{"formula": "Ca2MgSi2O7", "sg": "P-421m", "xc": "r2SCAN", "highest thickness-shear piezoelectric coupling K² [%]": 0.7, "max. e31,f (clamped film) [C/m²]": 0.20, "energy-harvesting figure of merit FOM_max [GPa]": 0.5}
{"formula": "Hg₅Mg₂Te₇", "sg": "Cm, No. 8", "case": "neutral Mg vacancy (site 2 of 2), 42-atom cell, μ_i = μ_i(pure element)", "xc": "PBEsol", "remark": "doubtful", "E_f [eV]": 3.36}